DFT results

TbAsO4 in I41/amd; r2SCAN (remark: 4f levels left out); energy above the ground-state hull: 0.0 meV atom⁻¹; crystal density: 6.23 g/cm^3
potassium trichlorostannate (KSnCl3) in R3c, no. 161; r²SCAN+rVV10; energy above the ground-state hull: 26 meV atom⁻¹; cohesive energy of the solid: 3.31 eV atom⁻¹; crystal density: 2.87 g/cm^3; formation energy with SOC: -1.638 eV atom⁻¹
Sn6NbOF15 in Cc, no. 9; r2SCAN; energy above the ground-state hull: 0.0 meV atom⁻¹; cohesive energy of the solid: 4.43 eV atom⁻¹; crystal density: 4.52 g/cm^3; formation energy with SOC: -2.591 eV atom⁻¹
C13H10Br2N2O in P21212; r²SCAN+rVV10; energy above the ground-state hull: 280 meV atom⁻¹; cohesive energy of the solid: 5.05 eV atom⁻¹; crystal density: 1.98 g/cm^3
LaAuO3 in P21/m; r2SCAN; energy above the ground-state hull: 26 meV atom⁻¹; cohesive energy of the solid: 5.24 eV atom⁻¹; crystal density: 8.09 g/cm^3; formation energy with SOC: -2.084 eV atom⁻¹
grattarolaite (Fe3O3(PO4)); r²SCAN+U; energy above the ground-state hull: 6 meV atom⁻¹; crystal density: 4.03 g/cm^3; vs experimental value: density = 4.06 g/cm³ (single crystal, 298 K, X-ray diffraction)
Co3P6O20 in C2221, no. 20; r²SCAN+U; energy above the ground-state hull: 88 meV atom⁻¹; crystal density: 2.78 g/cm^3
Y2AgCuO4 in P-6m2, no. 187; r2SCAN; energy above the ground-state hull: 76 meV atom⁻¹; cohesive energy of the solid: 5.83 eV atom⁻¹; crystal density: 5.39 g/cm^3
MnFeS2 in P-4m2, no. 115; r²SCAN+rVV10; energy above the ground-state hull: 111 meV atom⁻¹; cohesive energy of the solid: 4.34 eV atom⁻¹; crystal density: 3.83 g/cm^3
Na3ReO4(OH)2 in P21/m, no. 11; r2SCAN; energy above the ground-state hull: 0.0 meV atom⁻¹; cohesive energy of the solid: 4.44 eV atom⁻¹; crystal density: 4.25 g/cm^3; formation energy with SOC: -1.727 eV atom⁻¹
PdC4N2H6Br2 in P21/c, no. 14; r²SCAN+rVV10; energy above the ground-state hull: 275 meV atom⁻¹; cohesive energy of the solid: 4.23 eV atom⁻¹; crystal density: 2.70 g/cm^3
In6SnBr8 in R-3, no. 148; r²SCAN+rVV10; energy above the ground-state hull: 60 meV atom⁻¹; cohesive energy of the solid: 2.79 eV atom⁻¹; crystal density: 4.60 g/cm^3; formation energy with SOC: -0.697 eV atom⁻¹